crystal & symmetry & functional & remark & formation energy [eV/atom] \\
\hline
AsGeSi$_2$ & R-3m, No. 166 & r²SCAN+D4 & - & -0.01 \\
CsKMg$_4$Rb$_2$Sb$_4$ & I4mm, No. 107 & r2SCAN & - & -0.74 \\
AlWO4 & C2/m & r2SCAN & - & -2.71 \\
HfS$_4$Se$_6$Sn$_4$ & P3m1, No. 156 & PET-OMAD-S+D3(BJ) (machine-learned potential) & - & -0.65 \\
AgAu$_3$Mg$_2$ & C2/m, No. 12 & r2SCAN & - & -0.37 \\
Pd8GeSb2 & C2/m & r2SCAN & - & -0.42 \\
La$_2$Ni$_2$Zn & Immm, No. 71 & r2SCAN & - & -0.32 \\
Ca$_2$MgTe$_3$ & P2/m, No. 10 & r²SCAN+rVV10 & - & -1.57 \\
In3Zr3TiS8 & R-3m & r2SCAN & - & -1.33 \\
TaCuNi & P63/mmc & LAK & - & 0.01 \\
CuF$_8$MnNa$_2$ & Cmmm, No. 65 & r²SCAN+U & - & -2.57 \\
GaNiW & P-62m, No. 189 & MS-B86bl & doubtful: it includes the strain energy of another functional's geometry & 0.07 \\
CrRu$_6$V$_5$ & Cmmm, No. 65 & r2SCAN & - & -0.26 \\
CaNiSn3 & I4mm & PBEsol & - & -0.42 \\
TaRu3AlZn & I4/mmm & r²SCAN+SOC & - & -0.48 \\
InMg$_2$Pd$_8$ & C2/m, No. 12 & r2SCAN & - & -0.50 \\